formula; symmetry; case; theory; remark; result
K3Li2RuF9; P-3m1; -; r2SCAN; -; "ΔE_hull 22 meV atom⁻¹; cohesive energy 4.10 eV/atom; density 3.33 g/cm^3"
farringtonite-type MgCo2(PO4)2; -; -; r²SCAN+U shifted to the HSE06 gap; -; "refractive index at 589 nm at 53° to the c axis 1.63; real part of the refractive index for E ∥ b at 589 nm 1.66; n(589 nm) at 23° from the a axis 1.67"
ordered Sr0.375Ca0.625MnO3; No. 123; -; r²SCAN+U; -; "ΔE_hull 44 meV atom⁻¹; density 5.05 g/cm^3"
lithium hexafluoroniobate (LiNbF6); No. 148; electron transport; r²SCAN+SOC; The electrons are so heavy that they may hop rather than move in bands, which the calculation assumes; "Seebeck coefficient (1e+18 cm⁻³ doping, 900 K) -916 μV/K; Seebeck coefficient (1e+19 cm⁻³ doping, 900 K) -718 μV/K; Seebeck coefficient (1e+20 cm⁻³ doping, 900 K) -519 μV/K; Seebeck coefficient (1e+21 cm⁻³ doping, 900 K) -319 μV/K"